Calculated properties

## Cs<sub>2</sub>AgScBr<sub>6</sub> (Fm-3m)
r²SCAN+rVV10 results
Bader volume averaged over Cs sites: 38.3 Å³
Bader volume averaged over Ag sites: 19.1 Å³
Bader volume averaged over Sc sites: 10.3 Å³
Bader volume averaged over Br sites: 36.5 Å³

## ScNiRhGe<sub>3</sub> (I4/mmm)
DFT-r2SCAN results
Bader volume averaged over Sc sites: 11.7 Å³
Bader volume averaged over Ni sites: 14.6 Å³
Bader volume averaged over Rh sites: 18.3 Å³
Bader volume averaged over Ge sites: 17.5 Å³

## Y<sub>3</sub>ThP<sub>4</sub> (Cmmm)
DFT-r2SCAN results
Bader volume averaged over Y sites: 15.3 Å³
Bader volume averaged over Th sites: 21.8 Å³
Bader volume averaged over P sites: 30.2 Å³

## Lu<sub>2</sub>Fe<sub>12</sub>P<sub>7</sub> (P-6)
DFT-r2SCAN results
Bader volume averaged over Lu sites: 12.9 Å³
Bader volume averaged over Fe sites: 10.5 Å³
Bader volume averaged over P sites: 15.2 Å³

## monoclinic K2AgMnBr6 (P21/c, monoclinic)
r²SCAN+U+rVV10 results
Bader volume averaged over K sites: 21.5 Å³
Bader volume averaged over Ag sites: 18.1 Å³
Bader volume averaged over Mn sites: 11.4 Å³
Bader volume averaged over Br sites: 35.6 Å³

## Gd<sub>4</sub>C<sub>2</sub>Br<sub>3</sub> (Pnma)
DFT-r2SCAN results
Bader volume averaged over Gd sites: 17.6 Å³
Bader volume averaged over C sites: 20.1 Å³
Bader volume averaged over Br sites: 33.0 Å³

## Sr<sub>2</sub>Cu<sub>3</sub>AlGe<sub>4</sub> (P-4m2)
DFT-r2SCAN results
Bader volume averaged over Sr sites: 17.9 Å³
Bader volume averaged over Cu sites: 16.2 Å³
Bader volume averaged over Al sites: 9.4 Å³
Bader volume averaged over Ge sites: 23.7 Å³

## La<sub>2</sub>Cu<sub>4</sub>InGa<sub>3</sub> (P-4m2)
DFT-r2SCAN results
Bader volume averaged over La sites: 22.3 Å³
Bader volume averaged over Cu sites: 17.1 Å³
Bader volume averaged over In sites: 21.7 Å³
Bader volume averaged over Ga sites: 18.8 Å³

## Pd5Te2 (C2/c)
DFT-r2SCAN results
Bader volume averaged over Pd sites: 17.0 Å³
Bader volume averaged over Te sites: 20.7 Å³

## Sr<sub>2</sub>LaPt<sub>4</sub>Ga<sub>3</sub> (P-4m2)
DFT-r2SCAN results
Bader volume averaged over Sr sites: 18.8 Å³
Bader volume averaged over La sites: 21.7 Å³
Bader volume averaged over Pt sites: 27.8 Å³
Bader volume averaged over Ga sites: 16.9 Å³

## NaAg2PtBr8 (P2/m)
r²SCAN+rVV10 results
Bader volume averaged over Na sites: 9.2 Å³
Bader volume averaged over Ag sites: 19.2 Å³
Bader volume averaged over Pt sites: 16.0 Å³
Bader volume averaged over Br sites: 32.2 Å³

## Ni<sub>2</sub>PdZn<sub>3</sub> (P4/mmm)
DFT-r2SCAN results
Bader volume averaged over Ni sites: 12.3 Å³
Bader volume averaged over Pd sites: 16.0 Å³
Bader volume averaged over Zn sites: 11.2 Å³

## Y4ZnInAl2 (R-3m)
DFT-r2SCAN results
Bader volume averaged over Y sites: 17.9 Å³
Bader volume averaged over Zn sites: 26.2 Å³
Bader volume averaged over In sites: 32.6 Å³
Bader volume averaged over Al sites: 30.9 Å³

## Ca3Mg2Zn (Cmcm)
DFT-r2SCAN results
Bader volume averaged over Ca sites: 21.6 Å³
Bader volume averaged over Mg sites: 29.6 Å³
Bader volume averaged over Zn sites: 53.4 Å³

## Mg<sub>5</sub>TiIn<sub>2</sub> (Amm2)
DFT-r2SCAN results
Bader volume averaged over Mg sites: 9.4 Å³
Bader volume averaged over Ti sites: 24.3 Å³
Bader volume averaged over In sites: 49.2 Å³

## TiNb<sub>2</sub>Ir<sub>9</sub> (P4/mmm)
DFT-r2SCAN results
Bader volume averaged over Ti sites: 8.4 Å³
Bader volume averaged over Nb sites: 10.9 Å³
Bader volume averaged over Ir sites: 16.2 Å³

## La<sub>3</sub>IrPd<sub>2</sub> (Cmmm)
DFT-r2SCAN results
Bader volume averaged over La sites: 21.4 Å³
Bader volume averaged over Ir sites: 28.2 Å³
Bader volume averaged over Pd sites: 26.1 Å³

## SrFeSn(PO<sub>4</sub>)<sub>3</sub> (R-3)
r²SCAN+U results
Bader volume averaged over Sr sites: 18.8 Å³
Bader volume averaged over Fe sites: 7.5 Å³
Bader volume averaged over Sn sites: 9.5 Å³
Bader volume averaged over P sites: 2.8 Å³
Bader volume averaged over O sites: 16.0 Å³

## Sr2NiRhSn4 (Amm2)
DFT-r2SCAN results
Bader volume averaged over Sr sites: 19.9 Å³
Bader volume averaged over Ni sites: 17.7 Å³
Bader volume averaged over Rh sites: 23.2 Å³
Bader volume averaged over Sn sites: 28.2 Å³

## Ti<sub>5</sub>Cr (Cmmm)
DFT-r2SCAN results
Bader volume averaged over Ti sites: 16.0 Å³
Bader volume averaged over Cr sites: 22.1 Å³

## LaCoGa (C2/m)
DFT-r2SCAN results
Bader volume averaged over La sites: 22.6 Å³
Bader volume averaged over Co sites: 16.1 Å³
Bader volume averaged over Ga sites: 21.2 Å³

## Ba4Mo3O10 (C2/m)
r²SCAN+U results
Bader volume averaged over Ba sites: 22.1 Å³
Bader volume averaged over Mo sites: 10.3 Å³
Bader volume averaged over O sites: 12.8 Å³

## Ba<sub>2</sub>Mg<sub>2</sub>Bi<sub>2</sub>Sb (C2/m)
r²SCAN+rVV10 results
Bader volume averaged over Ba sites: 31.4 Å³
Bader volume averaged over Mg sites: 8.2 Å³
Bader volume averaged over Bi sites: 57.7 Å³
Bader volume averaged over Sb sites: 53.1 Å³

## Mg3ZrIn4 (I4/mmm)
DFT-r2SCAN results
Bader volume averaged over Mg sites: 7.5 Å³
Bader volume averaged over Zr sites: 20.9 Å³
Bader volume averaged over In sites: 33.2 Å³